{"formula": "Co5Cu3", "sg": "R-3m", "xc": "DFT-r2SCAN", "remark": "doubtful: it includes the strain energy of another functional's geometry", "ΔHf [eV/atom]": 0.12}
{"formula": "Cu2S4SnTl2", "sg": "Ibam", "xc": "RPBE", "ΔHf [eV/atom]": -0.30}
{"formula": "BaCd2Se4Tl2", "sg": "C2/m", "xc": "DFT-PBEsol", "ΔHf [eV/atom]": -0.76}
{"formula": "Rb2KNbOF5", "sg": "I4mm", "xc": "DFT-r2SCAN", "ΔHf [eV/atom]": -3.06}
{"formula": "Cr4NbTi", "sg": "F-43m", "xc": "MACE-MPA-0 (machine-learned potential)", "ΔHf [eV/atom]": -0.09}
{"formula": "GaIn2O5Tl", "sg": "Pnma", "xc": "DFT-r2SCAN", "ΔHf [eV/atom]": -1.69}
{"formula": "chalcopyrite AgAlS2", "sg": "I-42d", "xc": "DFT-r2SCAN", "ΔHf [eV/atom]": -0.93}
{"formula": "La2OSe2", "sg": "Pnma", "xc": "r²SCAN+rVV10", "ΔHf [eV/atom]": -2.89}